Computed values

| compound | symmetry | functional | highest piezoelectric coupling k² for thickness-shear vibration [%] |
|---|---|---|---|
| AsF3 | Pna21, no. 33 | DFT (r2SCAN) | 9.1 |